{"compound": "monoclinic CsRb3Zn2Sn2", "space_group": "Pm", "method": "DFT (PBEsol)", "remark": "doubtful", "hole mass (harmonic mean over directions) [m_e]": 1.337}
{"compound": "Nb2CrMn", "space_group": "P4/mmm", "method": "r2SCAN meta-GGA", "mean Bader basin volume (Nb) [Å³]": 15.0, "mean Bader basin volume (Cr) [Å³]": 13.7, "mean Bader basin volume (Mn) [Å³]": 14.5}